{"formula": "HfIrCuSn", "sg": "I-4m2", "xc": "DFT (r2SCAN)", "unit cell volume (Z = 2) [Å³]": 133.3}
{"formula": "Ge2SSe", "sg": "P4/mmm", "xc": "rSCAN", "unit-cell volume [Å³]": 83.86, "number of formula units Z": 1}
{"formula": "BiIn2GaS6", "sg": "P21/m", "xc": "r²SCAN+rVV10", "unit cell volume [Å³]": 466.0, "number of atoms in the cell": 20}
{"formula": "La3YAg4", "sg": "P4/mmm", "xc": "DFT (r2SCAN)", "unit cell volume (8 atoms) [Å³]": 213.9}
{"formula": "magnesium metavanadate (MgV2O6)", "sg": "Amm2", "xc": "DFT (r2SCAN)", "cell volume [Å³]": 266.8, "number of atoms in the cell": 18, "volume per atom [Å³]": 14.82}
{"formula": "Si3Ge2Sn", "sg": "Imm2", "xc": "PET-OMAD-S (machine-learned potential)", "volume of the unit cell [Å³]": 275.8, "number of atoms in the cell": 12}
{"formula": "La2GeNbN5", "sg": "Cmc21", "xc": "DFT (r2SCAN)", "conventional cell volume [Å³]": 499.0, "number of formula units Z": 4}
{"formula": "rock-salt InP", "sg": "Fm-3m", "xc": "GFN1-xTB (tight binding)", "volume of the conventional unit cell (Z = 4) [Å³]": 160.9}
{"formula": "La2NiLiSi4", "sg": "Amm2", "xc": "DFT (r2SCAN)", "unit cell volume (Z = 2) [Å³]": 300.0, "volume per atom [Å³]": 18.75}
{"formula": "MgP2", "sg": "C2/c", "xc": "DFT (r2SCAN)", "unit cell volume (Z = 16) [Å³]": 1065}
{"formula": "GeTi2O6", "sg": "C2", "xc": "DFT (PBE)", "unit cell volume (Z = 2) [Å³]": 328.5}
{"formula": "V4CuGe2As", "sg": "I4/mcm", "xc": "DFT (r2SCAN)", "volume of the unit cell (32 atoms) [Å³]": 446.7}
{"formula": "Sn2SO3", "sg": "R-3m", "xc": "hybrid DFT (HSE06)", "unit cell volume (hexagonal axes) [Å³]": 592.9, "number of formula units Z": 6, "volume per atom [Å³]": 16.47}
{"formula": "BeZn3Se4", "sg": "P3m1", "xc": "SevenNet-0 (machine-learned potential)", "volume of the conventional unit cell [Å³]": 177.2, "number of atoms in the cell": 8, "volume per atom [Å³]": 22.15}
{"formula": "Ta6Pd7", "sg": "R-3m", "xc": "PET-OMat-S (machine-learned potential)", "unit cell volume (hexagonal axes) [Å³]": 647.1, "number of formula units Z": 3, "volume per atom [Å³]": 16.59}
{"formula": "ordered Mg0.5Zn0.5Se", "sg": "P1", "xc": "SG4", "cell volume V [Å³]": 193.4, "number of atoms in the cell": 8, "volume per atom [Å³]": 24.17}
{"formula": "Cd2WC2", "sg": "Imm2", "xc": "DFT (PBE)", "conventional cell volume [Å³]": 193.4, "number of formula units Z": 2}
{"formula": "TaAlRu3", "sg": "Cmcm", "xc": "SevenNet-0 (machine-learned potential)", "volume of the unit cell (20 atoms) [Å³]": 294.5}
{"formula": "Pd7Sn", "sg": "Fm-3m", "xc": "HSEsol", "cell volume [Å³]": 478.1, "number of atoms in the cell": 32}
{"formula": "YTi3O6", "sg": "R3", "xc": "MACE-MPA-0 (machine-learned potential)", "conventional cell volume (hexagonal axes, Z = 3) [Å³]": 343.3}
{"formula": "InBi", "sg": "P-6m2", "xc": "TM", "remark": "doubtful: it relaxed to a cell whose proportions differ from the given one's by over 8%", "cell volume V (2 atoms) [Å³]": 55.70}
{"formula": "Hf3V2S10", "sg": "C2/m", "xc": "r²SCAN+D3(BJ)", "volume of the unit cell (Z = 2) [Å³]": 615.5}
{"formula": "Cs2Co2O3", "sg": "Pnma", "xc": "PBE+U", "unit cell volume [Å³]": 647.4, "number of atoms in the cell": 28}
{"formula": "In3Ge2", "sg": "C2/m", "xc": "DFT (PBE)", "volume of the conventional unit cell (10 atoms) [Å³]": 241.8}
{"formula": "R8 silicon", "xc": "SCC-DFTB (tight binding)", "unit cell volume (hexagonal axes) [Å³]": 436.0, "number of atoms in the cell": 24}
{"formula": "Zn2Be5Se2I10", "sg": "P1", "xc": "DFT (r2SCAN)", "unit cell volume (Z = 1) [Å³]": 571.3}
{"formula": "BaMg2Ge2", "sg": "I4/mmm", "xc": "OFR2", "conventional cell volume (Z = 2) [Å³]": 240.6, "volume per atom [Å³]": 24.06}
{"formula": "InAl3P2As2", "sg": "Cmm2", "xc": "PET-MAD-S 1.6 (machine-learned potential)", "cell volume [Å³]": 366.9, "number of atoms in the cell": 16}
{"formula": "ordered Sn0.75Si0.25Se2", "sg": "Immm", "xc": "MACE-MPA-0 (machine-learned potential)", "cell volume V [Å³]": 641.5, "number of atoms in the cell": 24, "volume per atom [Å³]": 26.73}
{"formula": "Rh4Pt", "sg": "R-3m", "xc": "DFT (PBEsol)", "unit cell volume (hexagonal axes, Z = 3) [Å³]": 207.1, "volume per atom [Å³]": 13.81}
{"formula": "Zr5Cr", "sg": "Cmmm", "xc": "DFT (r2SCAN)", "conventional cell volume [Å³]": 263.1, "number of atoms in the cell": 12}
{"formula": "CaGeB3", "sg": "C2/m", "xc": "DFT (PBE)", "unit cell volume (20 atoms) [Å³]": 268.4, "volume per atom [Å³]": 13.42}